Compound; Space group; Functional; Remark; Top optical phonon [cm⁻¹]
PdCu2Al; F-43m; PBEsol; without LO-TO splitting; 284
Mn2RuC6As6; P-31m; N12; without LO-TO splitting; 1058